DFT results

## La2Zn6Ge3 [P-62m, No. 189]
r²SCAN results
ratio of absorption cross-section to particle volume for a small sphere suspended in water at wavelengths of 400 to 700 nm: 9.2 μm²/μm³
ratio of absorption cross-section to particle volume for a small sphere suspended in water at wavelengths of 700 to 1350 nm: 2.4 μm²/μm³

## Cu3Au3Al2 [Immm]
r²SCAN results
ratio of absorption cross-section to particle volume for a small sphere suspended in water at wavelengths of 400 to 700 nm: 25 μm²/μm³
ratio of absorption cross-section to particle volume for a small sphere suspended in water at wavelengths of 700 to 1350 nm: 2.1 μm²/μm³

## Y6Au5Sn [Cmmm, No. 65]
r²SCAN results
ratio of absorption cross-section to particle volume for a small sphere suspended in water at wavelengths of 400 to 700 nm: 22 μm²/μm³
ratio of absorption cross-section to particle volume for a small sphere suspended in water at wavelengths of 700 to 1350 nm: 8.0 μm²/μm³

## SrSc2Pd9 [R-3m]
r²SCAN results
ratio of absorption cross-section to particle volume for a small sphere suspended in water at wavelengths of 400 to 700 nm: 16 μm²/μm³
ratio of absorption cross-section to particle volume for a small sphere suspended in water at wavelengths of 700 to 1350 nm: 4.3 μm²/μm³

## La2Rh4Ge3Si [P-4m2, No. 115]
r²SCAN results
ratio of absorption cross-section to particle volume for a small sphere suspended in water at wavelengths of 400 to 700 nm: 20 μm²/μm³
ratio of absorption cross-section to particle volume for a small sphere suspended in water at wavelengths of 700 to 1350 nm: 6.3 μm²/μm³

## Zr7Pt3 [P63mc, No. 186]
r²SCAN results
ratio of absorption cross-section to particle volume for a small sphere suspended in water at wavelengths of 400 to 700 nm: 17 μm²/μm³
ratio of absorption cross-section to particle volume for a small sphere suspended in water at wavelengths of 700 to 1350 nm: 4.4 μm²/μm³

## Ti3NbIr [P-1]
r²SCAN results
ratio of absorption cross-section to particle volume for a small sphere suspended in water at wavelengths of 400 to 700 nm: 12 μm²/μm³
ratio of absorption cross-section to particle volume for a small sphere suspended in water at wavelengths of 700 to 1350 nm: 4.0 μm²/μm³

## Zr5Pd9P7 [Amm2]
r²SCAN results
ratio of absorption cross-section to particle volume for a small sphere suspended in water at wavelengths of 400 to 700 nm: 14 μm²/μm³
ratio of absorption cross-section to particle volume for a small sphere suspended in water at wavelengths of 700 to 1350 nm: 4.5 μm²/μm³

## HgBiSb [C2/m]
r2SCAN+rVV10 results
ratio of absorption cross-section to particle volume for a small sphere suspended in water at wavelengths of 400 to 700 nm: 11 μm²/μm³
ratio of absorption cross-section to particle volume for a small sphere suspended in water at wavelengths of 700 to 1350 nm: 1.1 μm²/μm³

## Ca2Pd4GaSi3 [P-4m2, No. 115]
r²SCAN results
ratio of absorption cross-section to particle volume for a small sphere suspended in water at wavelengths of 400 to 700 nm: 36 μm²/μm³
ratio of absorption cross-section to particle volume for a small sphere suspended in water at wavelengths of 700 to 1350 nm: 4.5 μm²/μm³

## CoNi [R-3m, No. 166]
r²SCAN results
ratio of absorption cross-section to particle volume for a small sphere suspended in water at wavelengths of 400 to 700 nm: 13 μm²/μm³
ratio of absorption cross-section to particle volume for a small sphere suspended in water at wavelengths of 700 to 1350 nm: 3.4 μm²/μm³

## Pd2PtAg2 [R-3m, No. 166]
r²SCAN results
ratio of absorption cross-section to particle volume for a small sphere suspended in water at wavelengths of 400 to 700 nm: 19 μm²/μm³
ratio of absorption cross-section to particle volume for a small sphere suspended in water at wavelengths of 700 to 1350 nm: 3.3 μm²/μm³

## Ca2Pd6BiSb [C2/m, No. 12]
r²SCAN results
ratio of absorption cross-section to particle volume for a small sphere suspended in water at wavelengths of 400 to 700 nm: 21 μm²/μm³
ratio of absorption cross-section to particle volume for a small sphere suspended in water at wavelengths of 700 to 1350 nm: 5.2 μm²/μm³

## Rh3Pt2Ga3 [Immm, No. 71]
r²SCAN results
ratio of absorption cross-section to particle volume for a small sphere suspended in water at wavelengths of 400 to 700 nm: 18 μm²/μm³
ratio of absorption cross-section to particle volume for a small sphere suspended in water at wavelengths of 700 to 1350 nm: 4.9 μm²/μm³

## Ag2Nb3TeS6 [Amm2, No. 38]
r²SCAN results
ratio of absorption cross-section to particle volume for a small sphere suspended in water at wavelengths of 400 to 700 nm: 9.0 μm²/μm³
ratio of absorption cross-section to particle volume for a small sphere suspended in water at wavelengths of 700 to 1350 nm: 1.6 μm²/μm³

## TiSnS4 [C2/m, No. 12]
r2SCAN+rVV10 results
ratio of absorption cross-section to particle volume for a small sphere suspended in water at wavelengths of 400 to 700 nm: 11 μm²/μm³
ratio of absorption cross-section to particle volume for a small sphere suspended in water at wavelengths of 700 to 1350 nm: 2.8 μm²/μm³

## YCuSn [P63mc, No. 186]
r²SCAN results
ratio of absorption cross-section to particle volume for a small sphere suspended in water at wavelengths of 400 to 700 nm: 14 μm²/μm³
ratio of absorption cross-section to particle volume for a small sphere suspended in water at wavelengths of 700 to 1350 nm: 2.6 μm²/μm³

## Ba2In2As2P [C2/m]
r2SCAN+rVV10 results
ratio of absorption cross-section to particle volume for a small sphere suspended in water at wavelengths of 400 to 700 nm: 8.6 μm²/μm³
ratio of absorption cross-section to particle volume for a small sphere suspended in water at wavelengths of 700 to 1350 nm: 5.7 μm²/μm³

## TaMoTe4 [Pmn21]
r2SCAN+rVV10 results
ratio of absorption cross-section to particle volume for a small sphere suspended in water at wavelengths of 400 to 700 nm: 10 μm²/μm³
ratio of absorption cross-section to particle volume for a small sphere suspended in water at wavelengths of 700 to 1350 nm: 5.7 μm²/μm³

## NaSnSb [P63mc]
r2SCAN+rVV10 results
ratio of absorption cross-section to particle volume for a small sphere suspended in water at wavelengths of 400 to 700 nm: 7.3 μm²/μm³
ratio of absorption cross-section to particle volume for a small sphere suspended in water at wavelengths of 700 to 1350 nm: 0.68 μm²/μm³

## Cr2FeCo9 [P4/mmm]
r²SCAN results
ratio of absorption cross-section to particle volume for a small sphere suspended in water at wavelengths of 400 to 700 nm: 10 μm²/μm³
ratio of absorption cross-section to particle volume for a small sphere suspended in water at wavelengths of 700 to 1350 nm: 3.1 μm²/μm³

## Pt3Ga2As [Cmcm, No. 63]
r²SCAN results
ratio of absorption cross-section to particle volume for a small sphere suspended in water at wavelengths of 400 to 700 nm: 18 μm²/μm³
ratio of absorption cross-section to particle volume for a small sphere suspended in water at wavelengths of 700 to 1350 nm: 5.6 μm²/μm³

## Hf2ZrTaN4 [P2/m, No. 10]
r²SCAN results
ratio of absorption cross-section to particle volume for a small sphere suspended in water at wavelengths of 400 to 700 nm: 33 μm²/μm³
ratio of absorption cross-section to particle volume for a small sphere suspended in water at wavelengths of 700 to 1350 nm: 1.1 μm²/μm³

## MnPd3Au2 [Cmmm, No. 65]
r²SCAN results
ratio of absorption cross-section to particle volume for a small sphere suspended in water at wavelengths of 400 to 700 nm: 16 μm²/μm³
ratio of absorption cross-section to particle volume for a small sphere suspended in water at wavelengths of 700 to 1350 nm: 5.7 μm²/μm³

## SrPdAl5 [P4/mmm]
r²SCAN results
ratio of absorption cross-section to particle volume for a small sphere suspended in water at wavelengths of 400 to 700 nm: 13 μm²/μm³
ratio of absorption cross-section to particle volume for a small sphere suspended in water at wavelengths of 700 to 1350 nm: 4.8 μm²/μm³

## Ti3GeC2 MAX phase
r²SCAN results
ratio of absorption cross-section to particle volume for a small sphere suspended in water at wavelengths of 400 to 700 nm: 13 μm²/μm³
ratio of absorption cross-section to particle volume for a small sphere suspended in water at wavelengths of 700 to 1350 nm: 4.8 μm²/μm³

## Mg2Ir5CuB2 [P4/mbm, No. 127]
r²SCAN results
ratio of absorption cross-section to particle volume for a small sphere suspended in water at wavelengths of 400 to 700 nm: 18 μm²/μm³
ratio of absorption cross-section to particle volume for a small sphere suspended in water at wavelengths of 700 to 1350 nm: 5.0 μm²/μm³

## Cr4InAlC2 [P-6m2, No. 187]
r²SCAN results
ratio of absorption cross-section to particle volume for a small sphere suspended in water at wavelengths of 400 to 700 nm: 13 μm²/μm³
ratio of absorption cross-section to particle volume for a small sphere suspended in water at wavelengths of 700 to 1350 nm: 4.7 μm²/μm³

## Li2Sc2IrPdSn2 [P-4m2, No. 115]
r²SCAN results
ratio of absorption cross-section to particle volume for a small sphere suspended in water at wavelengths of 400 to 700 nm: 7.9 μm²/μm³
ratio of absorption cross-section to particle volume for a small sphere suspended in water at wavelengths of 700 to 1350 nm: 6.4 μm²/μm³

## Sc2Pt4InSi [Amm2, No. 38]
r²SCAN results
ratio of absorption cross-section to particle volume for a small sphere suspended in water at wavelengths of 400 to 700 nm: 14 μm²/μm³
ratio of absorption cross-section to particle volume for a small sphere suspended in water at wavelengths of 700 to 1350 nm: 5.0 μm²/μm³

## Ba2BiMnO6 [Fm-3m, No. 225]
r2SCAN+U results
ratio of absorption cross-section to particle volume for a small sphere suspended in water at wavelengths of 400 to 700 nm: 22 μm²/μm³
ratio of absorption cross-section to particle volume for a small sphere suspended in water at wavelengths of 700 to 1350 nm: 14 μm²/μm³

## SrZnAl3 [I4mm, No. 107]
r²SCAN results
ratio of absorption cross-section to particle volume for a small sphere suspended in water at wavelengths of 400 to 700 nm: 10 μm²/μm³
ratio of absorption cross-section to particle volume for a small sphere suspended in water at wavelengths of 700 to 1350 nm: 5.1 μm²/μm³